First-principles data

formula & symmetry & case & method & resistivity from phonons at 300 K (in the basal plane) [μΩ cm] & resistivity from phonons at 300 K (along c) [μΩ cm] & electron-phonon coupling constant λ & electrons' mean free path at 300 K [nm] \\
\hline
TaZn₃ & P6̄m2 & on the lattice of TaAu3 & r2SCAN meta-GGA & 30.68 & 88.44 & 1.241 & 3.998 \\
AlPtNiZn & I4̄m2 & - & r2SCAN meta-GGA & 6.798 & 3.596 & 0.221 & 25.13 \\
La2PSe & R-3m & - & r2SCAN meta-GGA & 20.11 & 23.80 & 0.255 & 9.852 \\
ZrTiSi & I4/mmm & - & r2SCAN meta-GGA & 38.21 & 40.51 & 0.549 & 3.316 \\
HfAlSi & P6̄2m & - & r2SCAN meta-GGA & 60.41 & 53.86 & 0.863 & 3.828 \\
SrNiSiN & P4/nmm & - & r2SCAN meta-GGA & 35.18 & 122.8 & 0.363 & 5.302 \\